Simulation summary

Task: estimate the r²SCAN result for NiRuP4 (P2/m, #10).
Answer: resistivity times mean free path along worst axis 36.5 ×10⁻¹⁶ Ω m² and spin polarisation of current 21 %